| Crystal | Symmetry | Method | Result |
|---|---|---|---|
| NbRuMo4 | Cmm2, No. 35 | r2SCAN+D3(BJ)-ATM+SOC | unit cell volume 186.8 Å³; number of formula units Z 2 |
| LaIn2BiTe3S | Pm, No. 6 | GGA-PBEsol | unit cell volume (Z = 1) 258.7 Å³; volume per atom 32.34 Å³ |